{"compound": "Fe3Ir", "space_group": "P6_3/mmc", "method": "DFT-r2SCAN", "energy above hull [meV/atom]": 167, "cohesive energy [eV/atom]": 5.28, "states at Fermi level [per eV per atom]": 0.75, "unenhanced Sommerfeld coefficient [mJ/(mol K²)]": 7.04, "density [g/cm³]": 11.89, "formation energy with spin-orbit coupling [eV/atom]": 0.003}
{"compound": "Ir2CoGa", "space_group": "P4/mmm", "method": "PBEsol+DMFT", "remark": "not the ground state", "electronic heat capacity coefficient γ [mJ/(mol K²)]": 43.60}
{"compound": "NaCl-type tin monoarsenide (SnAs)", "system": "at a pressure of 3 GPa", "method": "PET-OMAD-S (machine-learned potential)", "mean linear thermal expansion coefficient at 300 K [10⁻⁶/K]": 13.87, "mean Grüneisen parameter at 300 K": 1.906, "heat capacity at constant pressure at 300 K [J/(mol K)]": 49.68, "entropy at 298.15 K [J/(mol K)]": 84.02}
{"compound": "AgTaTe4", "space_group": "P-1", "method": "r2SCAN+rVV10", "energy above hull [meV/atom]": 40, "cohesive energy [eV/atom]": 3.81, "states at Fermi level [per eV per atom]": 0.20, "unenhanced Sommerfeld coefficient [mJ/(mol K²)]": 2.82, "density [g/cm³]": 8.35, "formation energy with spin-orbit coupling [eV/atom]": -0.214}
{"compound": "SrCa2Cu6", "space_group": "P6/mmm", "method": "DFT-r2SCAN", "energy above hull [meV/atom]": 56, "cohesive energy [eV/atom]": 3.31, "states at Fermi level [per eV per atom]": 0.39, "unenhanced Sommerfeld coefficient [mJ/(mol K²)]": 8.19, "density [g/cm³]": 5.01}
{"compound": "Li3Y3HfS8", "space_group": "R-3m", "method": "DFT-r2SCAN", "isochoric heat capacity (50 K) [J/(mol K)]": 72, "isochoric heat capacity (100 K) [J/(mol K)]": 198, "isochoric heat capacity (200 K) [J/(mol K)]": 310, "isochoric heat capacity (298 K) [J/(mol K)]": 344, "isochoric heat capacity (600 K) [J/(mol K)]": 366, "isochoric heat capacity (1000 K) [J/(mol K)]": 370}
{"compound": "Ti4CuInC2", "space_group": "P-6m2", "method": "DFT-r2SCAN", "energy above hull [meV/atom]": 90, "cohesive energy [eV/atom]": 5.65, "states at Fermi level [per eV per atom]": 0.50, "unenhanced Sommerfeld coefficient [mJ/(mol K²)]": 9.44, "density [g/cm³]": 5.85}
{"compound": "Ir4AgB3", "space_group": "Pmmm", "method": "DFT-r2SCAN", "energy above hull [meV/atom]": 30, "cohesive energy [eV/atom]": 6.44, "states at Fermi level [per eV per atom]": 0.33, "unenhanced Sommerfeld coefficient [mJ/(mol K²)]": 6.16, "density [g/cm³]": 15.79, "formation energy with spin-orbit coupling [eV/atom]": -0.178}